Cu3Hf5 [P4/mmm]
functional: r2SCAN
reflectance (450 nm): 53 %
reflectance (550 nm): 52 %
reflectance (633 nm): 47 %
reflectance (650 nm): 49 %